{"compound": "rhombohedral Mg2Au4ZnGe", "space_group": "R-3m, no. 166", "method": "DFT-r2SCAN", "states at the Fermi level per eV per atom of its element (Au 5d)": 0.062, "states at the Fermi level per eV per atom of its element (Zn 3d)": 0.007, "states at the Fermi level per eV per atom of its element (Ge 4s)": 0.084, "states at the Fermi level per eV per atom of its element (Ge 4p)": 0.43}